DFT results

We ran rVV10 on ZrW$_{2}$SSe$_{5}$ (P3m1) and found that its wavenumber of the lowest-lying optical phonon at the Brillouin zone centre (negative if imaginary) is 20.59 1/cm.
We ran r²SCAN on Sr2InNbO6 (C2/m) and found that its E(VB) − E(VB−1) is 0.00 eV.
When W$_{2}$SnMoS$_{8}$ (P3m1) is calculated with r2SCAN+rVV10, the formation energy from the elements is -0.75 eV atom⁻¹.
When Cs$_{2}$S$_{2}$O$_{5}$ (P1) is calculated with r²SCAN, the average high-frequency dielectric constant is 2.352 and the polarization-averaged long-wavelength refractive index is 1.534.
When Tl on Bi's site in TlBiTe2 (R-3m) (in the growth that favours it most) is calculated with r2SCAN+rVV10 with HSE06 band edges (remark: further charges may be stable), the formation energy (E$_{F}$ = E$_{g}$/2) is 0.06 eV.
We ran r²SCAN on Mg$_{3}$Hf$_{2}$TaN$_{6}$ (C2/m) and found that its nearest-neighbour bond length d(Ta–N) is 2.14 angstrom, its nearest-neighbour bond length d(Hf–N) is 2.19 angstrom and its nearest-neighbour bond length d(Mg–N) is 2.22 angstrom.
When tetragonal AlGaAs$_{2}$(100) [zincblende (110)] with a tetragonal Bi$_{2}$O$_{2}$Se(103) overlayer is calculated with r2SCAN+rVV10 with HSE06 band edges, the valence band offset ΔE$_{v}$ (positive if lower in AlGaAs$_{2}$) is -0.675 eV and the conduction band offset ΔE$_{c}$ (positive if lower in AlGaAs$_{2}$) is -1.48 eV.
When the URh2Ge2 (100) surface (P4/nmm, #129) (d_slab = 8.3 Å) is calculated with GGA-PBEsol (remark: not the ground state), the work function φ is 4.32 eV.
We ran r²SCAN on In2Al2PSb2As (Cmm2) and found that its polycrystalline longitudinal elastic wave velocity v$_{l}$ is 4.655 km/s, its polycrystalline transverse sound velocity is 2.603 km/s and its Debye temperature Θ$_{D}$ from the average sound velocity is 284.2 K.
We ran r2SCAN+rVV10 on Na$_{4}$AgCl$_{5}$ (I4/m) and found that its mean atomic volume is 21.4 Å³ per atom.
We ran HSE on BaCu$_{2}$P$_{2}$ (I4/mmm) (remark: doubtful: it includes the strain energy of another functional's geometry) and found that its formation energy from the elements is -0.53 eV atom⁻¹.
When ZrAuCd$_{4}$ (P6/mmm) is calculated with HSE, the calculated electronic band gap is 0.00 eV.
We ran r²SCAN on TaFe2Pd8 (C2/m) and found that its Ta-site V$_{zz}$ is -3.41 ×10²¹ V/m², its η$_{Q}$(Ta) is 0.27, its absolute value of the nuclear quadrupole coupling constant of tantalum is 262 MHz, its maximum tantalum nuclear quadrupole resonance (NQR) frequency is 55.6 MHz, its Fe-site V$_{zz}$ is 0.83 ×10²¹ V/m² and its η$_{Q}$(Fe) is 0.87.
We ran r2SCAN+rVV10 on TiAsTe (Immm) and found that its D$_{calc}$ is 6.91 g/cm^3, its energy above the lowest-energy combination of other phases is -11 meV per atom, its crystal binding energy relative to isolated atoms is 4.27 eV atom⁻¹ and its total density of states (TDOS) at E$_{F}$ is 0.11 per eV per atom.
We ran HSE03 on TiIr$_{5}$ (Cmmm) and found that its wavenumber of the lowest-lying optical phonon at the Brillouin zone centre (negative if imaginary) is 106.3 1/cm.
We ran r²SCAN on MgTeO$_{4}$(0 0 1) surface (P2/c) (terminated by O over O and MgTe) and found that its Δz of surface O (positive away from the slab center) is -0.01 angstrom.
When NiPd$_{5}$Si$_{3}$ (I$\bar{4}$m2) is calculated with HISS, the average DOS within approximately ±0.2 eV of the Fermi level is 0.339 states/eV per atom.
We ran r²SCAN on Sc$_{2}$Pt$_{2}$Zn$_{15}$ (R$\bar{3}$m) and found that its nearest-neighbour spacing d(Zn–Zn) is 2.50 angstrom, its nearest-neighbour bond length d(Pt–Zn) is 2.62 angstrom and its nearest-neighbour bond length d(Sc–Pt) is 2.80 angstrom.
We ran GGA-PBEsol on V substituting for Ti (next to 1 S and 5 Se) in a sheet of Hf3Ti2S4Se6 (1 in 4) (remark: doubtful: the moment doesn't fit the electron count, so bands are partly filled on this k-mesh) and found that its calculated ε(lowest unoccupied) − ε(highest occupied) is 0.000 eV.
When SrAuSbTe3 (P21/m) is calculated with HSE, the calculated minimum vertical gap between the valence and conduction bands is 0.99 eV, the calculated E$_{g}$ (with SOC) is 0.65 eV and the calculated minimum direct band gap with spin-orbit coupling is 0.81 eV.
When Bi$_{2}$Te$_{2}$O$_{7}$ (C2/m) (-2% uniaxial strain along [100]) is calculated with DSH, the calculated E$_{g}$ (direct) is 4.932 eV.
When Sr2CeIrO6 (P21/c) is calculated with PBEsol+U, the total (electronic + ionic) dielectric constant is 21.7.
We ran r²SCAN on CdSnP$_{14}$ (Pnma) and found that its mean Cd Bader volume is 22.1 Å^3, its mean Sn Bader volume is 28.7 Å^3 and its mean P Bader volume is 22.1 Å^3.
When Cu$_{2}$HgTiS$_{4}$ (I$\bar{4}$2m) is calculated with r²SCAN, the D$_{calc}$ is 5.185 g/cm^3, the mean distance to the closest neighbouring atom is 2.329 angstrom, the lattice parameter a is 5.491 angstrom, the lattice parameter c is 10.70 angstrom and the average nearest-neighbor distance at the 4-coordinate Ti site is 2.294 angstrom.